Computed values

At the r2SCAN+rVV10 level, BaMg2Bi2 [P-3m1, No. 164] shows a rms displacement at 298 K (Ba, c) of 0.111 Å, a rms displacement at 298 K (Ba, perpendicular to c) of 0.110 Å, a rms displacement at 298 K (Mg, c) of 0.115 Å, a rms displacement at 298 K (Mg, perpendicular to c) of 0.120 Å, a rms displacement at 298 K (Bi, c) of 0.102 Å and a rms displacement at 298 K (Bi, perpendicular to c) of 0.103 Å.